Computed values

Q: What does r2SCAN with spin-orbit coupling give for tetragonal CsAuCl3 [P-42_1c, no. 114]?
A: The valence-band-edge valley splitting calculated with r²SCAN is 0.000 meV.